Computed values

Calculations on PtLaO (Cmcm) with LDA yield a total magnetic moment of 0.00 μB/formula unit.
With optB88-vdW, we obtain for NiPd (C2/m) a net magnetic moment of 0.99 μB/formula unit.